DFT results

| Compound | Symmetry | Functional | Result |
|---|---|---|---|
| lithium cobalt nitride (LiCoN) | Pnma, orthorhombic | DFT (r2SCAN) | unit cell volume (Z = 4) 120.8 Å³ |
| potassium magnesium antimonide (KMg₄Sb₃) | R3̄m, rhombohedral | DFT (r2SCAN) | conventional cell volume (hexagonal axes, 24 atoms) 731.5 Å³ |
| SbAs3O4F4 | P1 | HSE06+D3(BJ) | unit cell volume (Z = 1) 204.6 Å³ |
| zinc-blende lead selenide | - | RPBE | volume of the conventional unit cell (8 atoms) 341.5 Å³ |
| indium silver tin antimonide (In₂Ag₂SnSb) | P4mm, tetragonal | HISS+SOC | volume of the conventional unit cell (6 atoms) 144.6 Å³ |
| tungsten mononitride (WN) | Pm3̄m, cubic | DFT (r2SCAN) | cell volume 68.94 Å³; number of atoms in the cell 6 |
| cinnabar (mercury sulfide) | - | r2SCAN+rVV10 | unit cell volume 142.9 Å³; number of atoms in the cell 6 |
| LaB₂O₄Br | P1̄, triclinic | MACE-MPA-0 (machine-learned potential) | conventional cell volume (16 atoms) 232.4 Å³ |
| CsAsS₂ | R3̄m, rhombohedral | DFT (LDA) | cell volume V (hexagonal axes) 291.1 Å³; number of formula units Z 3; volume per atom 24.26 Å³ |
| InGaAsSb | P222₁, orthorhombic | DFT (r2SCAN) | conventional cell volume 229.4 Å³; number of formula units Z 2; volume per atom 28.68 Å³ |
| Mg₂Be₃S₄Se | Imm2, orthorhombic | DFT-PBEsol | cell volume V 355.6 Å³; number of atoms in the cell 20 |
| PtReS4 | P2/m | rev-vdW-DF2 | unit cell volume (6 atoms) 108.2 Å³ |
| Pd-Ag compound PdAg₇ | Fm3̄m, cubic | SG4 | volume of the conventional unit cell 522.3 Å³; number of formula units Z 4 |
| tantalum niobium oxide (TaNbO₅) | P2/m, monoclinic | DFT (r2SCAN) | unit-cell volume (14 atoms) 172.9 Å³ |
| In4N3Sb | Pm | DFT-PBEsol | unit-cell volume 153.1 Å³; number of formula units Z 1 |
| Sc-Ag-Ni-Mg compound Sc₄AgNi₂Mg | R3̄m, rhombohedral | BEEF-vdW | volume of the unit cell (hexagonal axes) 449.8 Å³; number of atoms in the cell 24 |
| TiMoP2 | Imm2 | DFT (r2SCAN) | cell volume V (Z = 2) 117.8 Å³; volume per atom 14.73 Å³ |
| Ni₂Te₂O₉ | Fdd2, orthorhombic | PBE+U | unit-cell volume (104 atoms) 1326 Å³ |
| Ti2Zn5Sn | Pbam | DFT (r2SCAN) | unit cell volume (Z = 2) 249.0 Å³ |
| Au-Cu-Al compound Au₂CuAl₃ | P3̄m1, trigonal | DFT (r2SCAN) | volume of the unit cell (6 atoms) 91.73 Å³ |
| Ga-Hg-Sn compound Ga₂HgSn | Cm, monoclinic | DFT-PBEsol | conventional cell volume (8 atoms) 174.9 Å³ |
| cadmium gallium tin phosphide (CdGa₂SnP₄) | I4̄, tetragonal | HSE06+D3 | cell volume 350.4 Å³; number of atoms in the cell 16; volume per atom 21.90 Å³ |
| Nb-Zr-Zn compound NbZr₂Zn₃ | P4/mmm, tetragonal | hybrid DFT (HSE06) | cell volume V 106.0 Å³; number of formula units Z 1; volume per atom 17.66 Å³ |
| ThMnCuSi2 | P42/mmc | DFT-PBE | conventional cell volume 168.4 Å³; number of formula units Z 2 |